We ran r²SCAN+rVV10 on monoclinic Sb2Te2S (No. 6) and found that its volume of the conventional unit cell (10 atoms) is 316.1 Å³ and its volume per atom is 31.61 Å³.

When monoclinic ordered BeSiP0.5As1.5 (No. 5) is calculated with PET-OMat-S (machine-learned potential), the volume of the conventional unit cell (16 atoms) is 299.1 Å³ and the volume per atom is 18.70 Å³.